Computed values

r2SCAN+rVV10 gives CuPS3 in P42/mnm a unit cell volume (20 atoms) of 407.2 Å³.
DFT-r2SCAN gives TaTiSi4 in F222 a unit cell volume (Z = 4) of 340.9 Å³ and a volume per atom of 14.20 Å³.
SevenNet-0 (machine-learned potential) gives PdPtNi2 in Pmm2 a unit cell volume of 52.98 Å³ and a number of atoms in the cell of 4.
DFT-r2SCAN gives PbDyBi3Si3O13 in P3 a unit cell volume (42 atoms) of 578.8 Å³.
DFT-r2SCAN predicts that RbAlP in C2/m has a unit cell volume (Z = 4) of 310.7 Å³.
PET-OMat-S (machine-learned potential) gives MnZn3 in Cmmm (remark: not the ground state) a unit cell volume (Z = 2) of 111.6 Å³.
DFT-PBE gives ErCo6Sn4Ge2 in P6/mmm a unit cell volume (13 atoms) of 200.1 Å³.
r2SCAN+rVV10 gives PtPo in P63/mmc a unit cell volume of 93.40 Å³, a number of atoms in the cell of 4 and a volume per atom of 23.35 Å³.
DFT-PBEsol gives AuIn4 in Ccce a unit cell volume of 484.5 Å³ and a number of atoms in the cell of 20.
r2SCAN+rVV10 gives NbNOF6 in P42cm a unit cell volume of 260.6 Å³ and a number of atoms in the cell of 18.
DFT-r2SCAN gives W3Re in Pm-3n a unit cell volume of 126.0 Å³, a number of formula units Z of 2 and a volume per atom of 15.75 Å³.
DFT-r2SCAN gives K2LiLuCl6 in R-3m a unit cell volume (hexagonal axes) of 1594 Å³ and a number of atoms in the cell of 60.
r2SCAN+rVV10 predicts that Mg2GaPN4 in Pmn21 has a unit cell volume of 174.7 Å³ and a number of atoms in the cell of 16.
SevenNet-l3i5 (machine-learned potential) gives Pt4Te3Se5 in Pm a unit cell volume of 280.6 Å³ and a number of formula units Z of 1.
DFT-PBEsol gives Pt3ZnPbSb in P21/m a unit cell volume (Z = 2) of 231.9 Å³.
r2SCAN+rVV10 gives Ca3LaSb3 in P213 a unit cell volume of 866.3 Å³ and a number of atoms in the cell of 28.
DFT-PBEsol predicts that Ta2NbWO6 in R3 has a unit cell volume (hexagonal axes, 30 atoms) of 333.4 Å³.
vdW-DF-cx predicts that Sr2AlAsO6 in Fm-3m has a unit cell volume (Z = 4) of 433.5 Å³.
PET-MAD-S 1.6 (machine-learned potential) predicts that zincblende aluminum antimonide has a unit cell volume of 236.6 Å³ and a number of formula units Z of 4.
DFT-PBEsol predicts that Li2SrSnSe4 in I-42m has a unit cell volume of 396.0 Å³, a number of atoms in the cell of 16 and a volume per atom of 24.75 Å³.
DFT-r2SCAN predicts that Nb2Pd9Al in P4/mmm has a unit cell volume (12 atoms) of 180.5 Å³.
r2SCAN+SOC predicts that CdHg2ZnTe4 in P3m1 has a unit cell volume of 268.1 Å³, a number of formula units Z of 1 and a volume per atom of 33.52 Å³.
r2SCAN+SOC predicts that Mo2Ru3Ag3 in Amm2 has a unit cell volume (Z = 2) of 246.7 Å³ and a volume per atom of 15.42 Å³.
r2SCAN+rVV10 predicts that YPo in Fm-3m has a unit cell volume of 250.5 Å³ and a number of atoms in the cell of 8.
r2SCAN+U predicts that ZnNi3O4 in Pm-3m has a unit cell volume of 74.32 Å³ and a number of atoms in the cell of 8.
GAM gives Pt5GeP in P4/mmm a unit cell volume (7 atoms) of 106.9 Å³.
BEEF-vdW gives In4AuSb5 in I-4 a unit cell volume of 723.6 Å³ and a number of atoms in the cell of 20.
Stillinger-Weber (force field) gives Zn4SSeTe2 in Pmm2 a unit cell volume of 199.5 Å³, a number of atoms in the cell of 8 and a volume per atom of 24.94 Å³.
PBE+D3(BJ) gives body-centered cubic lithium a unit cell volume (2 atoms) of 37.99 Å³ and a volume per atom of 18.99 Å³.
DFT-r2SCAN gives Ta2CN in P63/mmc a unit cell volume (Z = 2) of 87.36 Å³.
DFT-PBEsol predicts that AgAu2N in P4/mmm has a unit cell volume (Z = 1) of 75.92 Å³ and a volume per atom of 18.98 Å³.
PET-OMAD-S (machine-learned potential) gives MoS3 in Pm-3m a unit cell volume of 99.45 Å³ and a number of formula units Z of 1.